crystal; theory; remark; vibrational entropy at 300 K [k_B per atom]; zero-point energy (ZPE) [meV per atom]
glassy Ta0.59Y0.22La0.19O2.09; r²SCAN+rVV10; a learned potential made the glass; 2.57; 66.7
glassy Se0.64In0.19Si0.17; r²SCAN+rVV10; a learned potential made the glass; 4.62; 31.9
amorphous Al73Ge27 oxide; r²SCAN+rVV10; a learned potential made the glass; 1.73; 87.6
glassy ZnInOx (Zn:In = 70:30); r²SCAN+rVV10; a learned potential made the glass; 2.83; 57.6
amorphous Ge5Te75Se20; r²SCAN+rVV10; a learned potential made the glass; 6.00; 18.2
glassy hafnium zirconium oxide (Hf0.55Zr0.45O2); r²SCAN+rVV10; a learned potential made the glass; 2.36; 67.8
glassy B0.68Na0.17P0.15O1.48; r²SCAN+rVV10; a learned potential made the glass; 1.67; 118
glassy Ta-Si-N (20 at.% Si and 20 at.% N, balance Ta); DFT-r2SCAN; "a learned potential made the glass; some cells are partly ordered"; 3.46; 46.4
glassy Al0.4Hf0.36Ta0.24O1.92; r²SCAN+rVV10; a learned potential made the glass; 2.12; 77.2
glassy hafnium strontium oxynitride (Hf0.62Sr0.38O1.178N0.295); r²SCAN+rVV10; a learned potential made the glass; 2.80; 60.2
glassy Te0.47As0.31Ge0.22; r²SCAN+rVV10; a learned potential made the glass; 5.30; 23.0
glassy Se0.47Te0.39P0.14; r²SCAN+rVV10; a learned potential made the glass; 5.38; 24.8
amorphous W60Ir40; DFT-r2SCAN; a learned potential made the glass; 4.68; 24.8
glassy Ti0.51Nb0.32Ta0.17O2.24; r²SCAN+rVV10; a learned potential made the glass; 2.23; 73.1
glassy Se0.74Sb0.17Ge0.09; r²SCAN+rVV10; a learned potential made the glass; 5.23; 24.5
glassy Si0.61Ti0.3Nb0.09O2.04; r²SCAN+rVV10; a learned potential made the glass; 1.94; 92.6
glassy silicon barium yttrium oxynitride (Si0.7Ba0.2Y0.1O1.361N0.259); r²SCAN+rVV10; a learned potential made the glass; 2.06; 91.4
glassy Hf0.54Sc0.25Zr0.21O1.88; r²SCAN+rVV10; a learned potential made the glass; 2.33; 67.9
amorphous Si62B30C8 at 2.505 g/cm³; r²SCAN+rVV10; a learned potential made the glass; 1.94; 78.4
glassy Al0.54Ba0.25Si0.16Zr0.05O1.48; r²SCAN+rVV10; a learned potential made the glass; 2.19; 82.2
glassy Si0.45Al0.32P0.23O1.96; r²SCAN+rVV10; a learned potential made the glass; 1.72; 102
glassy silicon magnesium oxynitride (Si0.91Mg0.09O0.244N1.111); r²SCAN+rVV10; a learned potential made the glass; 1.30; 108
a-Si-La-Al-O-N (cation ratio Si:La:Al = 81:14:5, N/(N+O) = 0.19); r²SCAN+rVV10; a learned potential made the glass; 1.76; 98.8
amorphous Sn52In48 oxide; r²SCAN+rVV10; a learned potential made the glass; 2.50; 65.1